BeZnSi2P4 (space group I-4, #82) (temperature: 300, grain: 20, mass of: Zn, mass: 24.3) was studied in Boltzmann equation in r2SCAN, with Zn's mass set to 24.3, where its coherence fraction κC/(κP + κC) at room temperature from r2SCAN BTE calculations with one element's mass modified equals 0.12 %, its r2SCAN BTE 4ph share of heat-carrying phonon scattering at room temperature with mass substitution on one element equals 5.1 %, its phonon MFP at 50% κL accumulation at room temperature from the r2SCAN BTE with the atomic mass of one element modified equals 366.0 nm, its κph,a (300 K, r2SCAN BTE, modified mass for one atomic species) equals 70.60 W/mK, its b-axis lattice thermal conductivity at room temperature (BTE, r2SCAN) with the atomic mass of one element changed equals 70.60 W/mK and its lattice thermal conductivity along the c axis at room temperature (BTE, r2SCAN, one element's mass modified) equals 72.22 W/mK. chalcopyrite copper aluminum disulfide (space group I-42d, #122) (temperature: 300, mass of: S, mass: 127.6) was studied in Boltzmann equation in r2SCAN, with S's mass set to 127.6, where its coherence fraction κC/(κP + κC) at room temperature from r2SCAN BTE calculations with one element's mass modified equals 1.28 %, its r2SCAN BTE 4ph share of heat-carrying phonon scattering at room temperature with mass substitution on one element equals 17.3 %, its phonon MFP at 50% κL accumulation at room temperature from the r2SCAN BTE with the atomic mass of one element modified equals 131.3 nm, its κph,a (300 K, r2SCAN BTE, modified mass for one atomic species) equals 9.06 W/mK, its b-axis lattice thermal conductivity at room temperature (BTE, r2SCAN) with the atomic mass of one element changed equals 9.06 W/mK and its lattice thermal conductivity along the c axis at room temperature (BTE, r2SCAN, one element's mass modified) equals 9.49 W/mK. HfO2 (space group P-3m1) (temperature: 300, mass of: O, mass: 32.1) was studied in Boltzmann equation in r2SCAN+rVV10, with O's mass set to 32.1, where its coherence fraction κC/(κP + κC) at room temperature from r2SCAN BTE calculations with one element's mass modified equals 1.00 %, its r2SCAN BTE 4ph share of heat-carrying phonon scattering at room temperature with mass substitution on one element equals 9.0 %, its phonon MFP at 50% κL accumulation at room temperature from the r2SCAN BTE with the atomic mass of one element modified equals 27.7 nm, its κph,a (300 K, r2SCAN BTE, modified mass for one atomic species) equals 14.74 W/mK, its b-axis lattice thermal conductivity at room temperature (BTE, r2SCAN) with the atomic mass of one element changed equals 14.74 W/mK and its lattice thermal conductivity along the c axis at room temperature (BTE, r2SCAN, one element's mass modified) equals 3.32 W/mK. Within Boltzmann equation in r2SCAN+rVV10, with Li's mass set to 63.5, Li2Ba2ThS5 (space group C2/m) (temperature: 300, mass of: Li, mass: 63.5) is found to have a coherence fraction κC/(κP + κC) at room temperature from r2SCAN BTE calculations with one element's mass modified of 7.48 %, a r2SCAN BTE 4ph share of heat-carrying phonon scattering at room temperature with mass substitution on one element of 10.4 %, a phonon MFP at 50% κL accumulation at room temperature from the r2SCAN BTE with the atomic mass of one element modified of 21.4 nm, a κph,a (300 K, r2SCAN BTE, modified mass for one atomic species) of 1.50 W/mK, a b-axis lattice thermal conductivity at room temperature (BTE, r2SCAN) with the atomic mass of one element changed of 2.77 W/mK and a lattice thermal conductivity along the c axis at room temperature (BTE, r2SCAN, one element's mass modified) of 1.21 W/mK. Sr3Al3N5 (space group P-1, #2) (temperature: 300, mass of: Al, mass: 142.4) was studied in Boltzmann equation in r2SCAN, with Al's mass set to 142.4, where its coherence fraction κC/(κP + κC) at room temperature from r2SCAN BTE calculations with one element's mass modified equals 5.40 %, its r2SCAN BTE 4ph share of heat-carrying phonon scattering at room temperature with mass substitution on one element equals 5.1 %, its phonon MFP at 50% κL accumulation at room temperature from the r2SCAN BTE with the atomic mass of one element modified equals 84.0 nm, its κph,a (300 K, r2SCAN BTE, modified mass for one atomic species) equals 6.16 W/mK, its b-axis lattice thermal conductivity at room temperature (BTE, r2SCAN) with the atomic mass of one element changed equals 5.10 W/mK and its lattice thermal conductivity along the c axis at room temperature (BTE, r2SCAN, one element's mass modified) equals 6.18 W/mK. Within Boltzmann equation in r2SCAN, with V's mass set to 181, sulvanite-type copper vanadium telluride (temperature: 300, mass of: V, mass: 181.0) is found to have a coherence fraction κC/(κP + κC) at room temperature from r2SCAN BTE calculations with one element's mass modified of 0.82 %, a r2SCAN BTE 4ph share of heat-carrying phonon scattering at room temperature with mass substitution on one element of 9.0 %, a phonon MFP at 50% κL accumulation at room temperature from the r2SCAN BTE with the atomic mass of one element modified of 118.9 nm, a κph,a (300 K, r2SCAN BTE, modified mass for one atomic species) of 5.79 W/mK, a b-axis lattice thermal conductivity at room temperature (BTE, r2SCAN) with the atomic mass of one element changed of 5.79 W/mK and a lattice thermal conductivity along the c axis at room temperature (BTE, r2SCAN, one element's mass modified) of 5.79 W/mK. calcium tungstate (space group I41/a, #88) (temperature: 300, mass of: Ca, mass: 87.6) was studied in Boltzmann equation in r2SCAN, with Ca's mass set to 87.6, where its coherence fraction κC/(κP + κC) at room temperature from r2SCAN BTE calculations with one element's mass modified equals 11.46 %, its r2SCAN BTE 4ph share of heat-carrying phonon scattering at room temperature with mass substitution on one element equals 5.1 %, its phonon MFP at 50% κL accumulation at room temperature from the r2SCAN BTE with the atomic mass of one element modified equals 8.5 nm, its κph,a (300 K, r2SCAN BTE, modified mass for one atomic species) equals 2.85 W/mK, its b-axis lattice thermal conductivity at room temperature (BTE, r2SCAN) with the atomic mass of one element changed equals 2.85 W/mK and its lattice thermal conductivity along the c axis at room temperature (BTE, r2SCAN, one element's mass modified) equals 2.72 W/mK. Within Boltzmann equation in r2SCAN, with Ag's mass set to 63.5, AgZn2GaSe4 (space group I-42m, #121) (temperature: 300, mass of: Ag, mass: 63.5) is found to have a coherence fraction κC/(κP + κC) at room temperature from r2SCAN BTE calculations with one element's mass modified of 4.00 %, a r2SCAN BTE 4ph share of heat-carrying phonon scattering at room temperature with mass substitution on one element of 22.0 %, a phonon MFP at 50% κL accumulation at room temperature from the r2SCAN BTE with the atomic mass of one element modified of 72.4 nm, a κph,a (300 K, r2SCAN BTE, modified mass for one atomic species) of 3.99 W/mK, a b-axis lattice thermal conductivity at room temperature (BTE, r2SCAN) with the atomic mass of one element changed of 3.99 W/mK and a lattice thermal conductivity along the c axis at room temperature (BTE, r2SCAN, one element's mass modified) of 3.84 W/mK.